{"compound": "chalcopyrite ZnSnP2", "space_group": "I-42d, No. 122", "system": "P antisite on the Zn site", "method": "r2SCAN with HSE06 band edges", "unpaired electron count at charge +3": 0.00, "unpaired electron count at charge +2": 1, "unpaired electron count at charge +1": 0.00, "unpaired electron count at charge 0": 1, "unpaired electron count at charge -1": 0.00}
{"compound": "BaPt2Ge2", "space_group": "Cmcm, No. 63", "method": "r²SCAN", "C44 [GPa]": 36.5, "C55 [GPa]": 5.5, "C66 [GPa]": 52.3}
{"compound": "RbTlAl2Cl8", "space_group": "R-3, No. 148", "method": "r2SCAN+rVV10", "electron effective mass in the ab plane [m_0]": 0.65, "electron effective mass along c [m_0]": 0.94}
{"compound": "KNaLa4Ge2Te3", "space_group": "P3m1", "method": "r²SCAN", "ρ [g cm⁻³]": 5.05, "cohesive energy (E_coh) [eV/atom]": 4.26}